Simulation summary

compound	space group	functional	energy of formation [eV per atom]
KAsSe2	Cc	revTPSS	-0.65
WNb2TaP4	Pmm2	OFR2	-0.87